Calculated properties

TmBi2O4Cl [P4/mmm, tetragonal] was studied in r2SCAN with spin–orbit coupling, where its intrinsic thermopower at 900 K with a scattering rate proportional to the density of states equals -979 μV K⁻¹.
Within HSE06 with spin–orbit coupling, AgIrS2 [P21/m] is found to have an intrinsic thermopower at 900 K with a scattering rate proportional to the density of states of -797 μV K⁻¹.